DFT results

| formula | space group | system | method | remark | formation energy [eV/atom] | observed |
|---|---|---|---|---|---|---|
| CmOAt | P4/nmm, No. 129 | - | r2SCAN+rVV10 | - | -2.74 | - |
| CrMo8O27 | Ama2 | - | r2SCAN+U | - | -1.81 | - |
| Y2Pt3AuAl4 | P-4m2, No. 115 | - | r2SCAN | - | -1.09 | - |
| Y3Cu2PdIn3 | P-62m, No. 189 | - | TM | - | -0.57 | - |
| Ir3CuAl6 | P3m1, No. 156 | - | LAK | doubtful: it includes the strain energy of another functional's geometry | -0.77 | - |
| Cr5Ge3 | I4/mcm, No. 140 | - | SCAN | - | -0.01 | - |
| SrPd3As2 | C2/m, No. 12 | - | r2SCAN | - | -0.78 | - |
| Tl3AcNp2Te6 | C2/m, No. 12 | - | r2SCAN+rVV10 | - | -1.12 | - |
| ordered Hf0.5Zr0.5B2 | P6/mmm, No. 191 | 2 + 2 superlattice | TM | - | -1.12 | - |
| La2ZnRhSe6 | P21/c, No. 14 | - | r2SCAN+rVV10 | - | -1.44 | - |
| Eu3Gd(PO4)4 | Cm, No. 8 | - | r2SCAN | - | -3.04 | - |
| ordered Zr0.5Ti0.5O2 | P1, No. 1 | - | r2SCAN | - | -3.51 | ZrTiO4 (Pbcn): formation enthalpy = -2024.1 kJ/mol, or -3.4964 eV/atom (298 K) |
| PtAg5 | P-62m | - | PBEsol | - | 0.01 | - |
| AgTa3O8 | Ibam, No. 72 | - | HSE06 | - | -2.58 | - |
| PbIn4S7 | Pmn21 | - | r2SCAN+rVV10 | - | -0.69 | - |
| InAl3N2P2 | P3m1, No. 156 | - | PBEsol | - | -0.44 | - |
| CaMg2BiN | P4/mmm, No. 123 | - | r2SCAN | - | -0.81 | - |
| C7H9NO3 | P212121, No. 19 | - | r2SCAN+rVV10 | - | -0.18 | - |
| K3Mn2InCl9 | P-3m1, No. 164 | - | r2SCAN+U+rVV10 | - | -1.75 | - |
| L21 Mn2VGa | - | - | LAK | - | -0.29 | - |
| Ca4RhCu3 | Pmm2, No. 25 | - | r2SCAN | - | -0.19 | - |
| Ba3Tb2P4S16 | Pbcn, No. 60 | - | revPBE | - | -1.14 | - |
| CsNi2F6 | Fd-3m, No. 227 | - | r2SCAN+U | - | -2.37 | - |
| Mo3W5 | Im-3m | - | TM | doubtful: it includes the strain energy of another functional's geometry | 0.00 | - |
| RhPd2Al3 | P-3m1 | - | r2SCAN | - | -0.94 | - |
| V2RhPt | Cmmm | - | rev-vdW-DF2 | - | -0.47 | - |
| Cu5Ag | Cmmm, No. 65 | - | r2SCAN | - | 0.07 | - |
| Mn3Co4Ge | I4/mmm | - | r2SCAN | - | -0.19 | - |
| ordered Ba0.5Sr0.5Cl2 | P4/mmm, No. 123 | 1 + 1 superlattice | LDA | - | -2.95 | - |
| Zn2In2RhVO9 | Cm, No. 8 | - | HSE06 | - | -1.66 | - |
| Ba2Fe2N3 | Cmce | - | r2SCAN | - | -0.57 | - |
| RbMgAgTe2 | Cmme, No. 67 | - | LDA | - | -0.68 | - |